DFT results

According to PBEsol, harmonic, at constant volume, MgO (Fm-3m) has a PBEsol harmonic phonon heat capacity C$_V$ at 298 K of 37.2 J/(mol K). Experiment gives it a heat capacity of 37.4 J/(mol K) (273 to 373 K, mean over range). At the PBEsol, harmonic, at constant volume level, Sc$_3$AsTe (P2$_1$/m) shows a PBEsol harmonic phonon heat capacity C$_V$ at 298 K of 117.0 J/(mol K). At the PBEsol, harmonic, at constant volume level, rock-salt sodium fluoride (NaF) (Fm$\bar{3}$m) shows a PBEsol harmonic phonon heat capacity C$_V$ at 298 K of 45.2 J/(mol K). In the lab, it shows a heat capacity of 46.9 J/(mol K). At the PBEsol, harmonic, at constant volume level, BiAl2Se4 (P4/nnc) shows a PBEsol harmonic phonon heat capacity C$_V$ at 298 K of 161.0 J/(mol K). At the PBEsol, harmonic, at constant volume level, stannite Cu2CdSnS4 (I-42m) (element: Sn) shows a PBEsol harmonic phonon heat capacity C$_V$ at 298 K of 183.2 J/(mol K). According to PBEsol, harmonic, at constant volume, orthorhombic lanthanum indate (LaInO3) (element: O) has a PBEsol harmonic phonon heat capacity C$_V$ at 298 K of 105.0 J/(mol K).